Compound	Symmetry	Theory	Result
RbAuF2	P63/mmc	DFT (r2SCAN)	electron mass (in the ab plane) 1.7 m_e; electron mass (along c) 0.70 m_e
LaMgReO6	P312	DFT (r2SCAN)	electron density of states mass 1.3 m_e; effective density of conduction states at 300 K 3.7e+19 per cm³; distance to the next conduction band 0.37 eV; hole mass 4.6 m_e; hole density of states mass 11 m_e; effective density of valence states at 300 K 9.6e+20 per cm³